1. RaGd2PtO5 (P4/mbm, no. 127): r²SCAN ΔH_f -2.86 eV/atom
2. In2Ag2SnSb (P4mm, no. 99): MACE-MPA-0 (machine-learned potential) ΔH_f 0.01 eV/atom
3. Rb2MnF4 (I4/mmm): rSCAN (remark: doubtful: it includes the strain energy of another functional's geometry) ΔH_f -2.99 eV/atom
4. Sb3Se4 (C2/m, no. 12): r²SCAN+rVV10 ΔH_f -0.18 eV/atom
5. HgAlICl4 (C2/m): r²SCAN+rVV10 ΔH_f -1.25 eV/atom
6. Ag2IrF7 (C2/c, no. 15): r²SCAN ΔH_f -1.45 eV/atom
7. CuBiZrS4 (Imma, no. 74): r²SCAN ΔH_f -0.99 eV/atom
8. (C8H12N2)(C2H2O4) (P-1): r²SCAN+rVV10 ΔH_f -0.38 eV/atom
9. TaCo3CuAs4 (P21/m, no. 11): r²SCAN+rVV10 ΔH_f -0.25 eV/atom
10. Ca2Pd4Al3 (Cmce, no. 64): r²SCAN ΔH_f -0.84 eV/atom
11. MgIrSi (Pnma): r²SCAN ΔH_f -0.76 eV/atom
12. monoclinic MnC2O4·2H2O: r²SCAN+U+rVV10 ΔH_f -1.32 eV/atom
13. La2Pd2SbP (P-6m2, no. 187): r²SCAN ΔH_f -1.31 eV/atom
14. CsPdSe (P21/c, no. 14): r²SCANh ΔH_f -0.88 eV/atom
15. rock-salt CdO: vdW-DF-cx ΔH_f -1.13 eV/atom [observed: formation enthalpy -61.7 kcal/mol (monteponite, 298 K)]
16. Ba4LuPt3O12 (C2/m): r²SCAN ΔH_f -2.12 eV/atom
17. Pt4CoRuCu8 (P2/m, no. 10): MACE-MPA-0 (machine-learned potential) ΔH_f -0.02 eV/atom
18. Cs3NaCa2F9 (P-3m1, no. 164): r²SCAN ΔH_f -3.25 eV/atom
19. Sr2Pd2Bi (Immm, no. 71): r²SCAN+rVV10 ΔH_f -0.77 eV/atom
20. rock-salt RbI: revPBE ΔH_f -1.52 eV/atom [observed: formation enthalpy -79 kcal/mol (298 K)]
21. BeCrO3 (Pmn21, no. 31): r²SCAN ΔH_f -2.47 eV/atom
22. AuGaS2 (I-42d, no. 122): PBEsol ΔH_f -0.38 eV/atom
23. YBe2F7 (Pa-3, no. 205): PBEsol ΔH_f -3.60 eV/atom
24. Hg2In4P5Se (Cm, no. 8): r²SCAN+rVV10 ΔH_f -0.19 eV/atom